According to DFT-HSE06, Li5Co3O8 (C2/m) has a theoretical E_gap of 2.27 eV.
At the DFT-HSE06 level, hexagonal yttrium arsenate (P6222, no. 180) shows a theoretical E_gap of 6.05 eV.
According to DFT-HSE06, (C2H6OS)(CHBr3) (Cc) has a theoretical E_gap of 4.48 eV.
At the HISS+SOC level, tetragonal CuIn4AlTe8 (P-42m, no. 111) shows a theoretical E_gap of 1.27 eV.
According to PBEsol+DMFT, Fe2PtNi3 (P4/mmm) has a theoretical E_gap of 0.00 eV.
At the DFT-HSE06 level, cubic CdNi3O4 (Pm-3n, no. 223) (remark: doubtful) shows a theoretical E_gap of 1.78 eV.
According to r2SCAN+rVV10, cubic K2HgPo (Fm-3m, no. 225) has a theoretical E_gap of 1.85 eV.
According to PBEsol+DMFT, La2PdCuO6 (R-3) has a theoretical E_gap of 1.00 eV.
According to DFT-HSE06, trigonal Hf3SSe2Te3 (P3m1, no. 156) (-1.6% biaxial strain in the (0001) plane) has a theoretical E_gap of 0.00 eV.
According to DFT-HSE06, NaTlTeCl6 (P-31c) has a theoretical E_gap of 3.09 eV.
In experiments on unstrained ZnSnSb2 (chalcopyrite, I-42d), the band gap is 0.4 eV. At the HISS level, chalcopyrite zinc tin antimonide (+1.5% biaxial strain in the (110) plane) shows a theoretical E_gap of 0.65 eV.
According to DFT-r2SCAN, rhombohedral CaCu6O6F2 (R-3m, no. 166) has a theoretical E_gap of 0.00 eV.
According to DFT (LDA), tetragonal TaCu5Al4 (P4/mmm, no. 123) has a theoretical E_gap of 0.00 eV.
According to G0W0 from r2SCAN with spin-orbit coupling, calcite-type ferric borate (R-3c, no. 167) (on the r2SCAN+U structure) has a theoretical E_gap of 3.26 eV.
At the DFT-r2SCAN level, monoclinic Ni3Cu2Al2 (C2/m, no. 12) shows a theoretical E_gap of 0.00 eV.
According to rev-vdW-DF2, the (010) facet of orthorhombic CaRhBi (Pnma, no. 62) (4.7 Å film) has a theoretical E_gap of 0.00 eV.